Calculations on W on In's site in ZnInGaO4 (space group R3m) with r2SCAN with HSE06 band edges (remark: further charges may be stable) yield an unpaired electron count at charge +3 of 0.00, an unpaired electron count at charge +2 of 1 and an unpaired electron count at charge +1 of 2.

With DD-RSH-CAM with spin-orbit coupling, we obtain for Zn$_3$InGaO$_6$ (space group #160) a calculated band gap of 4.19 eV. In experiments on Zn3InGaO6 (amorphous), the optical gap is 2.95 eV (298 K, nominal target composition, film Zn content differs, Tauc plot).

With r2SCAN meta-GGA, we obtain for La$_2$Pd$_5$Pt$_5$ (space group #47) a Bader volume averaged over La sites of 20.4 Å^3, a Bader volume averaged over Pd sites of 16.5 Å^3 and a Bader volume averaged over Pt sites of 19.7 Å^3.

With r2SCAN+rVV10 with HSE06 band edges, we obtain for the rhombohedral InSe (0001)/Mg$_4$Nb$_2$O$_9$ (0001) interface a valence band lineup (InSe measured from Mg$_4$Nb$_2$O$_9$) of 1.13 eV and a conduction band lineup (InSe measured from Mg$_4$Nb$_2$O$_9$) of -2.99 eV.